First-principles data

Crystal	Symmetry	Functional	λ (r2SCAN, electron doping of 0.05 e/atom)	Logarithmic average phonon frequency ω<sub>log</sub> at a doping of 0.05 electrons per atom in r2SCAN [meV]	Superconducting critical temperature T<sub>c</sub> at an electron doping of 0.05 per atom (anisotropic theory, r2SCAN) [K]	r2SCAN superconducting transition temperature at a doping of 0.05 electrons per atom [K]
SrCaPb	Pnma	r²SCAN	0.17	9.1	0.0	0.0